crystal; symmetry; method; calculated minimum vertical gap between the valence and conduction bands [eV]; volumetric mass density [g cm⁻³]; measured
Pb5O8; R-3m; DFT-HSE06; 2.67; 8.64; Pb5O8 (phase not stated): density = 9.514 g/cm³ (tetragonal)